Computed values

compound  space group  theory  cell volume V [Å³]  number of formula units Z  volume per atom [Å³]
InGa2Te3  C2/m  vdW-DF3-opt2  768.0  4  32.00